crystal; space group; case; method; result; measured
VNi9Cu2; P4/mmm; -; r²SCAN; "energy above the convex hull 30 meV atom⁻¹; cohesive energy E_c 4.57 eV atom⁻¹; D(E_F) 0.86 per eV per atom; bare Sommerfeld coefficient 24.2 mJ/(mol K²); ρ 9.09 g/cm^3"; -
hexagonal close-packed nickel (Ni); -; +1.5% [0001]/[11̄00] shear strain; PBEsol+DMFT; electronic specific heat coefficient 28.16 mJ/(mol K²); unstrained Ni (Fm-3m): Sommerfeld coefficient = 7.23 mJ/(mol K²) (low-temperature calorimetry)
Zr3Zn3O; Fd-3m; -; r²SCAN; "energy above the convex hull 14 meV atom⁻¹; cohesive energy E_c 4.55 eV atom⁻¹; D(E_F) 0.60 per eV per atom; bare Sommerfeld coefficient 9.80 mJ/(mol K²); ρ 7.32 g/cm^3"; -
Ni₂ZrGe; Cmcm; -; r²SCAN; "energy above the convex hull 75 meV atom⁻¹; cohesive energy E_c 5.31 eV atom⁻¹; D(E_F) 0.62 per eV per atom; bare Sommerfeld coefficient 5.80 mJ/(mol K²); ρ 8.20 g/cm^3"; -
LaMn₃Ti₄O₁₂; Im3̄; -; r²SCAN+U; "energy above the convex hull 31 meV atom⁻¹; D(E_F) 0.14 per eV per atom; bare Sommerfeld coefficient 6.8 mJ/(mol K²); ρ 5.22 g/cm^3"; -
L12 TiPt₃; Pm3̄m; -2% axial strain in the [111] direction; PBEsol+DMFT; electronic specific heat coefficient 3.164 mJ/(mol K²); -
Zr2VTe6; C2/m; -; PBEsol+DMFT; electronic specific heat coefficient 87.444 mJ/(mol K²); -
PdPtSe4; P2/m; -; r²SCAN+rVV10; "energy above the convex hull 4 meV atom⁻¹; cohesive energy E_c 3.94 eV atom⁻¹; D(E_F) 0.31 per eV per atom; bare Sommerfeld coefficient 4.38 mJ/(mol K²); ρ 8.41 g/cm^3; ΔH_f (incl. SOC) -0.375 eV atom⁻¹"; -
W₅Si₆; I4/mmm; -; r²SCAN, harmonic; "ratio of the frequencies just above and just below the lowest phonon gap in r2SCAN (1 for a gapless spectrum) 1.25; r2SCAN ZPE 48.0 meV atom⁻¹; S_vib(298 K, r2SCAN) 258 J/(mol K)"; -
Sc4Ga5Si2; P2/m; -; r²SCAN; "energy above the convex hull 70 meV atom⁻¹; cohesive energy E_c 4.21 eV atom⁻¹; D(E_F) 0.45 per eV per atom; bare Sommerfeld coefficient 11.7 mJ/(mol K²); ρ 4.85 g/cm^3"; -
Zr₂WMo₃; R3̄m; -; r²SCAN; "energy above the convex hull 3 meV atom⁻¹; cohesive energy E_c 6.17 eV atom⁻¹; D(E_F) 0.48 per eV per atom; bare Sommerfeld coefficient 6.84 mJ/(mol K²); ρ 9.88 g/cm^3; ΔH_f (incl. SOC) -0.123 eV atom⁻¹"; -
RuOF; P4₂/m; -; r²SCAN; "vibrational entropy S_vib at T = 50 K 2.4 J/(mol K); vibrational entropy S_vib at T = 100 K 11.7 J/(mol K); vibrational entropy S_vib at T = 200 K 35.1 J/(mol K); vibrational entropy S_vib at T = 298 K 55.8 J/(mol K); vibrational entropy S_vib at T = 600 K 100.8 J/(mol K); vibrational entropy S_vib at T = 1000 K 137.1 J/(mol K)"; -
Pt₇Ni₂; P3̄1m; under 7.5 GPa; PBEsol+DMFT; electronic specific heat coefficient 57.573 mJ/(mol K²); -
TaNb₆WC₄; P3m1; biaxially strained by +0.5% in the (0001) plane; PBEsol+DMFT; electronic specific heat coefficient 9.12 mJ/(mol K²); -
MnFe₆Al₅; Cmmm; -; r²SCAN; "energy above the convex hull 108 meV atom⁻¹; cohesive energy E_c 4.24 eV atom⁻¹; D(E_F) 0.62 per eV per atom; bare Sommerfeld coefficient 17.5 mJ/(mol K²); ρ 5.77 g/cm^3"; -
Sr₂Mo₂N₅; Pmm2; -; r²SCAN; "energy above the convex hull 0.0 meV atom⁻¹; cohesive energy E_c 5.20 eV atom⁻¹; D(E_F) 0.28 per eV per atom; bare Sommerfeld coefficient 5.94 mJ/(mol K²); ρ 5.24 g/cm^3"; -
CaPdPt₂O₆; Cmmm; -; r²SCAN; "vibrational entropy S_vib at T = 50 K 9 J/(mol K); vibrational entropy S_vib at T = 100 K 39 J/(mol K); vibrational entropy S_vib at T = 200 K 109 J/(mol K); vibrational entropy S_vib at T = 298 K 174 J/(mol K); vibrational entropy S_vib at T = 600 K 320 J/(mol K); vibrational entropy S_vib at T = 1000 K 441 J/(mol K)"; -
Sr₃Ge₂B₆O₁₆; P1̄; -; r²SCAN; "constant-volume heat capacity at 50 K 62 J/(mol K); constant-volume heat capacity at 100 K 159 J/(mol K); constant-volume heat capacity at 200 K 302 J/(mol K); constant-volume heat capacity at 298 K 405 J/(mol K); constant-volume heat capacity at 600 K 564 J/(mol K); constant-volume heat capacity at 1000 K 629 J/(mol K)"; -
Nb₂CN(110); Cmc2₁; 4.1 Å thin film; PBEsol+DMFT; electronic specific heat coefficient 5.780 mJ/(mol K²); -
TaNiCo4; F-43m; on the lattice of TaIrCo4; PBEsol+DMFT; electronic specific heat coefficient 70.92 mJ/(mol K²); -
Pd₃AgTe; P2₁/m; -; r²SCAN; "energy above the convex hull 34 meV atom⁻¹; cohesive energy E_c 3.69 eV atom⁻¹; D(E_F) 0.35 per eV per atom; bare Sommerfeld coefficient 4.15 mJ/(mol K²); ρ 10.73 g/cm^3; ΔH_f (incl. SOC) -0.193 eV atom⁻¹"; -
Sc₂RuNi(110); Fm3̄m; 4.4 Å thin film; PBEsol+DMFT; electronic specific heat coefficient 4.600 mJ/(mol K²); -
Sc3Hf2Sb3; P63/mcm; -; r²SCAN; "energy above the convex hull 42 meV atom⁻¹; cohesive energy E_c 4.87 eV atom⁻¹; D(E_F) 0.49 per eV per atom; bare Sommerfeld coefficient 9.28 mJ/(mol K²); ρ 7.93 g/cm^3; ΔH_f (incl. SOC) -0.817 eV atom⁻¹"; -
TaNbP₂; Pmm2; -; PBEsol+DMFT; electronic specific heat coefficient 0.360 mJ/(mol K²); -